cubic NbVWRu (space group F-43m, no. 216)
functional: r2SCAN
absorption of a small sphere in water (400 to 700 nm): 8.8 μm²/μm³
absorption of a small sphere in water (700 to 1350 nm): 2.4 μm²/μm³

cubic Ba6UO8 (space group Fm-3m, no. 225)
functional: r²SCAN+U
absorption of a small sphere in water (400 to 700 nm): 3.9 μm²/μm³
absorption of a small sphere in water (700 to 1350 nm): 6.1 μm²/μm³

orthorhombic BaAg3In2 (space group Cmcm, no. 63)
functional: r2SCAN
absorption of a small sphere in water (400 to 700 nm): 20 μm²/μm³
absorption of a small sphere in water (700 to 1350 nm): 4.7 μm²/μm³

tetragonal ThCu2Ge2 (space group I4/mmm, no. 139)
functional: r2SCAN
absorption of a small sphere in water (400 to 700 nm): 12 μm²/μm³
absorption of a small sphere in water (700 to 1350 nm): 5.1 μm²/μm³